Computed values

| Crystal | Space group | Functional | Result |
|---|---|---|---|
| SnSi7C8 | P3m1, trigonal | r2SCAN+D3(BJ) | unit cell volume 174.3 Å³; number of formula units Z 1 |
| CsAu4 | P-6m2 | r²SCAN | unit cell volume 128.0 Å³; number of formula units Z 1 |
| Cu2Te | C2/c | PBE | unit cell volume 299.7 Å³; number of atoms in the cell 12 |
| ZnS | P6_3mc, hexagonal | PBEsol | unit cell volume (Z = 14) 538.6 Å³ |
| Rb2KAsF6 | Fm-3m, cubic | PBEsol | unit cell volume 747.3 Å³; number of formula units Z 4 |
| cubic PbZrO3 | - | CHGNet 0.3.0 (machine-learned potential) | unit cell volume 74.67 Å³; number of atoms in the cell 5; volume per atom 14.93 Å³ |
| NaTlAu2Te2 | P-3m1 | PET-OMAD-S (machine-learned potential) | unit cell volume 164.3 Å³; number of formula units Z 1 |
| TaTiMo10 | C2/m | MACE-MPA-0 (machine-learned potential) | unit cell volume (24 atoms) 382.1 Å³ |